Calculations on Ru3Co2Ni (P-3m1) with LDA yield a total spin moment of 0.00 μB per formula unit.
Calculations on MoNb3Te2 (P4mm, #99) with r2SCAN+rVV10 yield a total spin moment of 0.00 μB per formula unit.
Calculations on Co3RhZn4 (P4/mmm, #123) with HSE06 (remark: doubtful: the cell isn't fully relaxed; another spin order may be lower) yield a total spin moment of 5.05 μB per formula unit.
Calculations on Be3GaMn2 (R-3m, #166) with r2SCAN yield a total spin moment of 0.00 μB per formula unit.